revTPSS run on MgAg7 (space group Fm-3m) finished: net magnetic moment = 0.00 μB/formula unit
r2SCAN run on LaNiAl (space group P-62m, No. 189) finished: net magnetic moment = 0.00 μB/formula unit
WC run on VFeO3 (space group R3, No. 146) (remark: another spin order may be lower) finished: total magnetic moment per formula unit = 1.17 μB
r2SCAN run on Li3NiNCl (space group Pmmm, No. 47) finished: net moment = 0.00 μB/formula unit
LDA (VWN) run on TaFePtPd (space group I-4m2, No. 119) (remark: another spin order may be lower) finished: net moment per formula unit = 1.88 μB
BLYP run on FePd3 (space group I4/mmm, No. 139) finished: total magnetic moment = 4.02 μB/formula unit
r2SCAN+rVV10 run on RbIrPb3 (space group P6_3/mmc, No. 194) finished: total spin moment = 0.00 μB/formula unit
r2SCAN run on KLaMg7As6 (space group R3, No. 146) finished: total spin moment = 0.00 μB per formula unit
r2SCAN+rVV10 run on SO2 (space group Aea2) finished: total magnetic moment = 0.00 μB/formula unit
r2SCAN+rVV10 run on Cu5Se3 (space group P2_12_12, No. 18) finished: net magnetic moment = 0.00 μB/formula unit
HSE06 run on Sr3CoO6 (space group C2/m, No. 12) (remark: another spin order may be lower) finished: net magnetic moment = 3.0 μB per formula unit
rev-vdW-DF2 run on Rb2Li3CuSeS2 (space group C2/m, No. 12) finished: net magnetic moment = 0.00 μB per formula unit
vdW-DF-cx run on V2MoSe6 (space group P6_3/mmc, No. 194) (remark: the magnetic order is undecided) finished: total magnetic moment = 1.75 μB per formula unit
r2SCAN run on SrAs2S4 (space group P1, No. 1) finished: total magnetic moment = 0.00 μB per formula unit
r2SCAN run on Ta3B3N (space group Cmcm, No. 63) finished: total magnetic moment = 0.00 μB/formula unit
r2SCAN run on Co3In2Ge2 (space group C2/m, No. 12) finished: net magnetic moment = 0.00 μB/formula unit